DFT results

Crystal  Symmetry  Functional  Result
titanium antimonide (Ti3Sb)  No. 67  r2SCAN  cell volume V (Z = 4) 287.2 Å³
Y2Au6Al  P-3m1  r2SCAN  cell volume V (Z = 1) 180.1 Å³
SbNO2H6  Cmmm  rev-vdW-DF2  cell volume V (20 atoms) 211.2 Å³
TaGe2  P6222  PBEsol  cell volume V 142.6 Å³; number of formula units Z 3
ordered MgSe0.5Te0.5  No. 122  r2SCAN  cell volume V 475.4 Å³; number of atoms in the cell 16; volume per atom 29.71 Å³
CoNi7  Fm-3m  PBEsol  cell volume V 332.5 Å³; number of atoms in the cell 32
Rb2Sr2GeNb2O10  No. 139  r2SCAN  cell volume V (34 atoms) 472.6 Å³
NiTe  R-3m  LDA  cell volume V (hexagonal axes) 238.9 Å³; number of atoms in the cell 12; volume per atom 19.91 Å³